* AgCd2GaSe2S2 in Pm: r²SCAN+rVV10 avg. Bader charge (Ag) 0.37 e, avg. Bader charge (Cd) 0.87 e, avg. Bader charge (Ga) 1.17 e, avg. Bader charge (Se) -0.74 e, avg. Bader charge (S) -0.89 e
* Sc5Ag4Au in P4/mmm: r2SCAN avg. Bader charge (Sc) 1.57 e, avg. Bader charge (Ag) -1.52 e, avg. Bader charge (Au) -1.79 e
* Rb3U2NpSe6 in C2/m: r²SCAN+rVV10 avg. Bader charge (Rb) 0.79 e, avg. Bader charge (U) 1.84 e, avg. Bader charge (Np) 1.78 e, avg. Bader charge (Se) -1.30 e
* Sr3Ru2O7 in Ccce: r2SCAN avg. Bader charge (Sr) 1.61 e, avg. Bader charge (Ru) 1.83 e, avg. Bader charge (O) -1.21 e
* CsRbNaAs in P-3m1: r²SCAN+rVV10 avg. Bader charge (Cs) 0.60 e, avg. Bader charge (Rb) 0.66 e, avg. Bader charge (Na) 0.75 e, avg. Bader charge (As) -2.02 e
* MnCrN2 in I-42d: r2SCAN avg. Bader charge (Mn) 1.33 e, avg. Bader charge (Cr) 1.63 e, avg. Bader charge (N) -1.48 e
* ZnIn2VO6 in P1: r²SCAN+U avg. Bader charge (Zn) 1.34 e, avg. Bader charge (In) 1.98 e, avg. Bader charge (V) 2.20 e, avg. Bader charge (O) -1.25 e
* HfTiTa14 in Cmmm: r2SCAN avg. Bader charge (Hf) 0.82 e, avg. Bader charge (Ti) 1.04 e, avg. Bader charge (Ta) -0.13 e
* YSc3Mg3 in P6_3/m: r2SCAN avg. Bader charge (Y) 0.42 e
* LT-TiPtGe: r2SCAN avg. Bader charge (Ti) 1.58 e, avg. Bader charge (Pt) -1.64 e, avg. Bader charge (Ge) 0.06 e
* Ca2NiPoO6 in P2_1/c: r²SCAN+U avg. Bader charge (Ca) 1.61 e, avg. Bader charge (Ni) 1.39 e, avg. Bader charge (Po) 2.93 e, avg. Bader charge (O) -1.26 e
* Ta3VMo in C2/m: r2SCAN avg. Bader charge (Ta) 0.13 e, avg. Bader charge (V) 0.40 e, avg. Bader charge (Mo) -0.81 e
* MgPt7 in Fm-3m: r2SCAN avg. Bader charge (Mg) 1.67 e, avg. Bader charge (Pt) -0.24 e
* 6H-Ba3CdRu2O9: r2SCAN avg. Bader charge (Ba) 1.63 e, avg. Bader charge (Cd) 1.39 e, avg. Bader charge (Ru) 2.04 e, avg. Bader charge (O) -1.15 e
* Ti6GeTe2 in P-62m: r2SCAN avg. Bader charge (Ti) 0.95 e, avg. Bader charge (Ge) -2.21 e, avg. Bader charge (Te) -1.74 e
* Li2AlH5 in Cmcm: r2SCAN avg. Bader charge (Li) 0.89 e, avg. Bader charge (Al) 2.38 e, avg. Bader charge (H) -0.83 e
* La3Ni3Ga2 in Cmcm: r2SCAN avg. Bader charge (La) 1.15 e, avg. Bader charge (Ni) -0.93 e, avg. Bader charge (Ga) -0.34 e
* chromium titanium aluminum carbide (TiCr2AlC2) in P6_3/mmc: r2SCAN avg. Bader charge (Ti) 1.73 e, avg. Bader charge (Cr) 0.74 e, avg. Bader charge (Al) 0.11 e, avg. Bader charge (C) -1.66 e
* LiRh(CO3)2 in R-3: r2SCAN avg. Bader charge (Li) 0.92 e, avg. Bader charge (Rh) 1.49 e, avg. Bader charge (C) 2.37 e, avg. Bader charge (O) -1.19 e
* CrNb3(PO4)6 in R3: r²SCAN+U avg. Bader charge (Cr) 2.06 e, avg. Bader charge (Nb) 3.04 e, avg. Bader charge (P) 3.92 e, avg. Bader charge (O) -1.44 e
* Rb2Pb2O3 in I2_13: r2SCAN avg. Bader charge (Rb) 0.82 e, avg. Bader charge (Pb) 1.12 e, avg. Bader charge (O) -1.29 e